DFT results

r²SCAN predicts that Sc$_4$CoIn [#71] has an In 5p electron count per atom (filled states) of 3.0 and a normalized first moment of the occupied In 5p projected density of states about E$_F$ of -1.69 eV.

r2SCAN+rVV10 predicts that Ba3Sb2O [Pbam] has a Ba 5p electron count per atom (filled states) of 5.9, a centre of gravity of the occupied Ba 5p states with respect to the top of the valence band of -13.18 eV, a Sb 5s electron count per atom (filled states) of 1.8, a centre of gravity of the occupied Sb 5s states with respect to the top of the valence band of -8.51 eV, a Sb 5p electron count per atom (filled states) of 4.4 and a centre of gravity of the occupied Sb 5p states with respect to the top of the valence band of -1.61 eV.

r²SCAN predicts that Sc$_2$Co$_2$CuZn$_5$ [#127] has a Zn 3d electron count per atom (filled states) of 10 and a normalized first moment of the occupied Zn 3d projected density of states about E$_F$ of -7.50 eV.

r2SCAN+rVV10 gives C$_{18}$H$_8$N$_4$Se$_2$Te$_2$ [#2] a C 2p electron count per atom (filled states) of 2.7, a normalized first moment of the occupied C 2p projected density of states about E$_F$ of -5.79 eV, a H 1s electron count per atom (filled states) of 0.6, a normalized first moment of the occupied H 1s projected density of states about E$_F$ of -7.14 eV, a N 2p electron count per atom (filled states) of 3.5 and a normalized first moment of the occupied N 2p projected density of states about E$_F$ of -4.58 eV.